First-principles data

Q: What does r²SCAN give for LiTiO2 (space group R3m)?
A: The conventional cell volume (hexagonal axes) is 111.4 Å³, the number of formula units Z is 3 and the volume per atom is 9.283 Å³.